First-principles data

We ran DFT-r2SCAN on tetragonal Eu2H5 (I41/amd) and found that its unit-cell volume is 324.2 Å³, its number of atoms in the cell is 28 and its volume per atom is 11.58 Å³.
When FeNi2MgN (P4/mmm) is calculated with SevenNet-l3i5 (machine-learned potential), the unit-cell volume (Z = 1) is 55.87 Å³ and the volume per atom is 11.17 Å³.
When K2Al2Sb2O7 (R-3m) is calculated with DFT-PBEsol, the unit-cell volume (hexagonal axes) is 698.9 Å³ and the number of atoms in the cell is 39.
When orthorhombic CrO9W2 (Cmmm) is calculated with PET-OMAD-S (machine-learned potential), the unit-cell volume is 342.0 Å³ and the number of atoms in the cell is 24.